rhombohedral CsNa₂P (space group R3̄m); HSE06; volume of the unit cell (hexagonal axes): 391.5 Å³; number of formula units Z: 3; volume per atom: 32.62 Å³
monoclinic TiMoS₃ (space group P2₁/m); GFN1-xTB (tight binding) (remark: doubtful: it relaxed to a cell whose proportions differ from the given one's by over 8%); volume of the unit cell (10 atoms): 183.3 Å³